Simulation summary

r2SCAN meta-GGA run on ScZr2Ni (space group Cmcm) finished: states at the Fermi level = 0.93 per eV per atom